Computed values

Ca3Mg2In (P4/mmm, No. 123) | DFT-r2SCAN | energy above hull: 45 meV/atom | cohesive energy: 2.27 eV/atom | states at Fermi level: 0.59 per eV per atom | unenhanced Sommerfeld coefficient: 8.34 mJ/(mol K²) | density: 2.60 g/cm³